First-principles data

Q: What does r²SCAN+rVV10 give for C32H20Cl4Cu2N2O8 [C2/m, no. 12]?
A: The energy above the convex hull is 265 meV atom⁻¹, the cohesive energy is 5.23 eV per atom and the density ρ is 1.72 g/cm^3.